Calculated properties

Task: estimate the r2SCAN+D3(BJ) result for LuTaS4 in P2/m.
Answer: bulk elastic modulus 38 GPa

Task: estimate the r2SCAN+rVV10 with HSE06 band edges result for the point defect O_As in MgZnSn2As4 in I-4 (in the growth that favours it most) (remark: further charges may be stable).
Answer: E_form at the VBM (q = +1) 2.56 eV, E_form at the VBM (q = 0) 3.16 eV and E_form at the VBM (q = -1) 3.71 eV

Task: estimate the r2SCAN+rVV10 result for Nb(110) on B-ended W2B(001) (CuAl2 structure).
Answer: equilibrium interfacial distance d0 1.41 Å

Task: estimate the r2SCAN result for Rh2SnTe in P21/c.
Answer: total DOS at the Fermi energy calculated with SOC 0.43 per eV per atom

Q: What does r2SCAN give for YScAl6 in P-6m2?
A: The bulk elastic modulus is 80 GPa.

Q: What does r2SCAN+rVV10 with HSE06 band edges give for the point defect v_Nb in Cu6NbVTe8 in P-42m (remark: further charges may be stable)?
A: The zero-phonon line for electron capture in charge state 0 is 0.72 eV, the structural relaxation energy after a defect of charge 0 captures an electron is 0.04 eV, the emission peak energy for radiative electron capture in charge state 0 is 0.68 eV and the photoluminescence linewidth at room temperature for recombination of a conduction-band electron with the defect in charge state 0 is 0.11 eV.

Q: What does r2SCAN give for Cu6Au5Si in Immm?
A: The ε″ (interband, 0.5 eV) is 151, the ε″ (interband, 0.75 eV) is 66, the ε″ (interband, 1 eV) is 36, the ε″ (interband, 1.25 eV) is 22, the ε″ (interband, 1.5 eV) is 14 and the ε″ (interband, 2 eV) is 8.9.

Q: What does r2SCAN give for Ba5NbN4F2 in Amm2?
A: The mean Bader charge on barium atoms is 1.35 e, the mean Bader charge on niobium atoms is 2.23 e, the mean Bader charge on nitrogen atoms is -1.74 e and the mean Bader charge on fluorine atoms is -0.88 e.

Q: What does r2SCAN give for cubic pyrochlore Y2Ge2O7 (at 300 K)?
A: The κ_lat is 7.7 W/mK, the phonon thermal conductivity of the isotopically pure crystal is 7.7 W/mK, the lattice thermal conductivity κL for 100 nm grains is 4.5 W/mK, the lattice contribution to the thermal diffusivity is 2.8 mm²/s, the heat capacity at constant volume (Cv) is 2.77 MJ/(m³ K) and the heat-capacity-weighted relative anharmonic linewidth (% of phonon frequency) is 2.3.

Q: What does r2SCAN give for Ag2MgSiTe4 in I-42m?
A: The ρ is 5.16 g/cm³, the E_hull (compound itself excluded from the hull) is 18 meV per atom and the energy of cohesion is 2.98 eV/atom.

Task: estimate the r2SCAN result for U4Re7Si6 in Im-3m.
Answer: shortest Re–Si bond length 2.56 Å and shortest U–Re bond length 2.91 Å

Task: estimate the LDA result for Magnéli phase V9O17 (+1.5% biaxial strain in the (001) plane, other dimensions held) (remark: doubtful: the cells may differ in a second way, such as a distortion that only some of them made, so their differences needn't come from the stated change).
Answer: density of states N(E) averaged over approximately EF ± 0.4 eV 0.591 states/eV per atom and largest local spin magnetic moment μ_spin 1.364 μ_B

Q: What does r2SCAN+SOC give for electrons in AlSiTe3 in P-31m?
A: The thermopower at room temperature for a doping level of 1e+18 cm⁻³ is -506 μV K⁻¹, the thermopower at room temperature for a doping level of 1e+19 cm⁻³ is -310 μV K⁻¹, the thermopower at room temperature for a doping level of 1e+20 cm⁻³ is -137 μV K⁻¹ and the thermopower at room temperature for a doping level of 1e+21 cm⁻³ is -47 μV K⁻¹.

Task: estimate the r2SCAN result for LaVO4 in P4/nbm.
Answer: E_above_hull 69 meV per atom, energy of cohesion 6.55 eV/atom and ρ 5.25 g/cm³

Task: estimate the MACE-MPA-0 (machine-learned potential) result for Cd2Ge2Sb3P in C2.
Answer: bulk elastic modulus 40 GPa

Q: What does r2SCAN give for Ti6Mn3Al2Tl in Cmmm (on the lattice of Ti6Mn3TlIn2)?
A: The density of states N(E) averaged over approximately EF ± 0.4 eV is 0.564 states/eV per atom.

Task: estimate the r2SCAN+rVV10 result for LaSnO (201) in P4/nmm.
Answer: E_surf 0.88 J/m²

Task: estimate the r2SCAN result for Zr3Ru2Zn in P4/mmm.
Answer: electric field gradient (EFG) Vzz at ruthenium nuclei -0.93 ×10²¹ V/m², EFG asymmetry parameter η at the Ru site 0.00, magnitude of CQ(Ru) 10.4 MHz, Ru NQR frequency ν_NQR (highest line) 3.12 MHz, electric field gradient (EFG) Vzz at zinc nuclei 3.13 ×10²¹ V/m² and EFG asymmetry parameter η at the Zn site 0.00

Q: What does PBEsol+SOC give for MnPtSe4 in C2/m?
A: The magnetic moment is 0.49 μB/atom.

Measurements on Cu5Si (γ, β-Mn type, P4132) find a density of 7.94 g/cm³.
Task: estimate the r2SCAN result for Cu5Si in Amm2.
Answer: rigidity modulus 47.1 GPa, modulus of elasticity 129 GPa, Poisson's ratio σ 0.37, ρ 8.25 g/cm³, bulk modulus −V(∂P/∂V) 161 GPa and universal anisotropic index 1.2

Q: What does r2SCAN+rVV10 give for Eu2SnS4 in Pbam?
A: The magnetic moment is 0.00 μB/atom.

Task: estimate the r2SCAN and r2SCAN+rVV10 result for Sr4OI6 in P63mc.
Answer: static dielectric constant ε0 9.0

Task: estimate the r2SCAN+rVV10 result for KZnSb in P4/nmm.
Answer: E_f -0.46 eV/atom

Q: What does r2SCAN+rVV10 shifted to the HSE06 gap give for MgCd4Se5 in I-4?
A: The ordinary refractive index at 589 nm is 2.67 and the refractive index along the c axis at 589 nm is 2.68.

Task: estimate the r2SCAN result for NiIrZn2 in P4/mmm.
Answer: shortest Ir–Zn bond length 2.55 Å and shortest Ni–Zn bond length 2.55 Å

Task: estimate the r2SCAN result for YAg2F5 in Pnma (remark: without LO-TO splitting).
Answer: highest Γ-point phonon frequency 444 cm-1

Task: estimate the r2SCAN result for Ag2Au in I4/mmm.
Answer: ρλ product along the least favorable axis 10.7 ×10⁻¹⁶ Ω m²

Task: estimate the r2SCAN with HSE06 band edges result for the point defect N_O in Dy2OS2 in Pnma (remark: 4f levels left out).
Answer: (0/1−) level relative to the valence band maximum 0.83 eV and (0/1−) level's depth below the conduction band minimum 2.30 eV

Task: estimate the r2SCAN result for Zr2Pt9Ga in P4/mmm.
Answer: single-crystal elastic constant C11 326 GPa, single-crystal elastic constant C12 195 GPa, single-crystal elastic constant C13 194 GPa, single-crystal elastic constant C33 324 GPa, single-crystal elastic constant C44 113 GPa and single-crystal elastic constant C66 116 GPa

Task: estimate the r2SCAN+rVV10 with HSE06 band edges result for the point defect N_Se in Mg2CdSe3 in Cc (site 4a at 0.37 0.26 0.63).
Answer: (2+/1+) level relative to the valence band maximum 0.04 eV, (2+/1+) level's depth below the conduction band minimum 2.84 eV, (0/1−) level relative to the valence band maximum 0.75 eV and (0/1−) level's depth below the conduction band minimum 2.14 eV

Q: What does r2SCAN give for EuAl2S4 in Cccm (at 300 K)?
A: The κL ∥ a (within one 100 nm grain) is 6.2 W/mK, the b-axis κph within one 100 nm crystallite is 1.4 W/mK and the lattice thermal conductivity along the c axis within a single 100 nm grain is 1.4 W/mK.

Q: What does r2SCAN give for Na2YF6 in P-62m?
A: The reflectance at 450 nm is 1 %, the reflectance at 550 nm is 0.0 %, the reflectance at 633 nm is 1 % and the reflectance at 650 nm is 1 %.